DFT results

Ca4Sb2S in I-42d by r²SCAN and r²SCAN+rVV10 (remark: signs depend on the cell's orientation) => bare electronic contribution to r63 0.21 pm/V, bare electronic contribution to r41 0.20 pm/V
P6/mmm TiB2(0001) contact to Pnma BaSi2O5(100) by r²SCAN+rVV10 with HSE06 band edges (remark: this method failed a lab check: a barrier's change between two metals on one substrate) => n-type Schottky barrier 5.59 eV, p-type Schottky barrier 1.09 eV